At the DFT-HSE06 level, HfSrBa3Sb2Se3 in R3m shows a unit cell volume (hexagonal axes, 30 atoms) of 1007 Å³ and a volume per atom of 33.57 Å³. According to DFT-r2SCAN, orthorhombic PtSi has a unit cell volume (8 atoms) of 120.6 Å³. According to DFT-PBEsol, Na2RbCsSe2 in P4mm has a unit cell volume of 189.5 Å³ and a number of formula units Z of 1. According to DFT-r2SCAN, PdRhMo6 in Pm-3 has a unit cell volume (8 atoms) of 122.3 Å³ and a volume per atom of 15.29 Å³.